Crystal  Symmetry  Functional  Result
orthorhombic GeSiTi2Zr2  Imma, orthorhombic  HISS  volume of the unit cell (24 atoms) 423.8 Å³
tetragonal Al5As4P  I-4, tetragonal  GFN1-xTB (tight binding)  volume of the unit cell 431.4 Å³; number of formula units Z 2
tetragonal BiIn  P4/nmm, tetragonal  GGA-PBEsol  volume of the unit cell 116.8 Å³; number of atoms in the cell 4
cubic AlCo14Fe8Zr6  Fm-3m, cubic  r²SCAN  volume of the unit cell 1575 Å³; number of atoms in the cell 116
monoclinic C12H20Cl2PtS2  P21/c, monoclinic  r2SCAN+rVV10  volume of the unit cell 724.5 Å³; number of atoms in the cell 74; volume per atom 9.790 Å³
tetragonal Ge2TaTi2Zr  P4mm, tetragonal  PET-OMat-S (machine-learned potential)  volume of the unit cell (6 atoms) 103.5 Å³; volume per atom 17.25 Å³
tetragonal NPbPt  P42/mmc, tetragonal  GGA-PBEsol  volume of the unit cell 113.3 Å³; number of formula units Z 2
Nb4Ru5Zn  P4/mmm  r²SCAN  volume of the unit cell 153.2 Å³; number of formula units Z 1
triclinic C5NbTa2W3  P1, triclinic  GGA-PBEsol  volume of the unit cell (11 atoms) 125.2 Å³; volume per atom 11.38 Å³
rhombohedral Al4B3InN8  R3m, rhombohedral  GGA-PBEsol  volume of the unit cell (hexagonal axes) 446.7 Å³; number of atoms in the cell 48
CaSnF6  Fm-3m  vdW-DF-C09  volume of the unit cell 599.6 Å³; number of formula units Z 4
monoclinic Br2Cl4Cs2Hf  C2/m, monoclinic  GGA-PBEsol  volume of the unit cell 571.7 Å³; number of formula units Z 2
rhombohedral Al3BP4  R3m, rhombohedral  PET-MAD-S 1.6 (machine-learned potential)  volume of the unit cell (hexagonal axes) 440.6 Å³; number of atoms in the cell 24; volume per atom 18.36 Å³
monoclinic FN2Pu2  C2/m, monoclinic  r²SCAN  volume of the unit cell 154.2 Å³; number of formula units Z 2
spinel CdLu2Se4  -  r2SCAN+rVV10  volume of the unit cell 1520 Å³; number of atoms in the cell 56; volume per atom 27.15 Å³
AuAg8  I4/mmm  GFN1-xTB (tight binding)  volume of the unit cell 342.1 Å³; number of atoms in the cell 18; volume per atom 19.01 Å³
BaPdGa  Pbcm  r²SCAN  volume of the unit cell (12 atoms) 297.5 Å³
skutterudite CeFe4P12  -  LDA  volume of the unit cell 452.3 Å³; number of formula units Z 2
cubic CdCoTb4  F-43m, cubic  r²SCAN  volume of the unit cell (96 atoms) 2404 Å³
monoclinic In3N8Sc4Y  Pm, monoclinic  MACE-MPA-0 (machine-learned potential)  volume of the unit cell 199.0 Å³; number of formula units Z 1; volume per atom 12.44 Å³
rhombohedral Ga3In2P2Sb3  R3m, rhombohedral  GGA-PBEsol  volume of the unit cell (hexagonal axes, 30 atoms) 819.3 Å³
monoclinic Fe4Pd3Pt  C2/m, monoclinic  SevenNet-0 (machine-learned potential)  volume of the unit cell (Z = 2) 221.2 Å³
orthorhombic Rh2Sr3  Cmmm, orthorhombic  r²SCAN  volume of the unit cell (10 atoms) 324.5 Å³; volume per atom 32.45 Å³
Al7P3Sb4  C2  GGA-PBE  volume of the unit cell (Z = 2) 718.7 Å³